First-principles data

Calculations on Cs2TlCoF6 (Immm) with r2SCAN+U yield a number of 5p electrons per cesium atom in filled states of 5.9, a Cs 5p-band center vs. VBM (occupied states) of -6.43 eV, a number of 6s electrons per thallium atom in filled states of 1.8, a Tl 6s-band center vs. VBM (occupied states) of -2.24 eV, a number of 6p electrons per thallium atom in filled states of 0.4 and a Tl 6p-band center vs. VBM (occupied states) of -4.35 eV.

With r²SCAN, we obtain for CoMgYLa$_{2}$ (P4/mmm, tetragonal) a Mg-site V$_{zz}$ of -0.18 ×10²¹ V/m², a η$_{Q}$(Mg) of 0.00, a Mg quadrupolar coupling constant C$_{Q}$ (absolute value) of 0.879 MHz, a highest nuclear quadrupole resonance frequency of magnesium of 0.264 MHz, a Co-site V$_{zz}$ of -10.2 ×10²¹ V/m² and a η$_{Q}$(Co) of 0.00.

With r²SCAN, we obtain for double perovskite NbLuBa$_{2}$O$_{6}$ a bulk modulus K of 154 GPa.

Calculations on AgYBaSTe$_{2}$ (Cmcm, orthorhombic) with r²SCAN yield a mean atomic volume of 30 Å³/atom.